DFT-r2SCAN run on Zr62Ti38 metallic glass (at.%) (remark: a learned potential made the glass; some cells are partly ordered; not converged) finished: thermopower at 300 K = 2.3 μV/K